Simulation summary

formula, space group, functional, average volume per atom [Å³/atom]
Ti3S2Se4, P-3m1, rVV10, 22